Calculations on UAs in #225 with MS-PBEl yield a cell volume V of 186.9 Å³, a number of atoms in the cell of 8 and a volume per atom of 23.36 Å³.
Calculations on Sn in Fm-3m with r2SCAN yield a volume of the conventional unit cell of 109.7 Å³ and a number of atoms in the cell of 4.
With PBEsol, we obtain for YCo3B2 in #191 a unit cell volume of 63.16 Å³ and a number of formula units Z of 1.
Calculations on AlBN2 in #187 with rev-vdW-DF2 yield a unit cell volume of 148.7 Å³, a number of atoms in the cell of 12 and a volume per atom of 12.39 Å³.
With r2SCAN, we obtain for SrPbIn2Al2Te8 in #89 a unit cell volume of 493.5 Å³, a number of atoms in the cell of 14 and a volume per atom of 35.25 Å³.
With rev-vdW-DF2, we obtain for HfWSSe3 in #156 a conventional cell volume (Z = 1) of 132.2 Å³.
Calculations on PtSSe in I212121 with PET-OMAD-S (machine-learned potential) yield a conventional cell volume (Z = 4) of 229.0 Å³.
With r2SCAN, we obtain for A15 Nb3Pb a conventional cell volume (Z = 2) of 153.2 Å³.
With vdW-DF2, we obtain for GaGe in #216 a conventional cell volume of 221.9 Å³ and a number of atoms in the cell of 8.
Calculations on Nb2Mn in I4/mmm with OFR2 yield a unit cell volume (6 atoms) of 91.88 Å³ and a volume per atom of 15.31 Å³.
With LDA, we obtain for Al a unit cell volume of 63.54 Å³ and a number of atoms in the cell of 4.
With SevenNet-l3i5 (machine-learned potential), we obtain for Ag4SiGeSe2S4 in #8 a unit-cell volume (24 atoms) of 573.4 Å³.
Calculations on Cs2HfCl6 in #225 with PBEsol yield a unit-cell volume of 1102 Å³ and a number of formula units Z of 4.
Calculations on cubic GeS in #225 with PBE yield a unit cell volume of 160.1 Å³ and a number of formula units Z of 4.
Calculations on TiSiO4 in #216 with rigid-ion Morse (force field) yield a unit cell volume (Z = 4) of 480.5 Å³.
With PBEsol, we obtain for ordered Mg0.5Cd0.5Se in #156 a unit cell volume of 108.6 Å³, a number of atoms in the cell of 4 and a volume per atom of 27.15 Å³.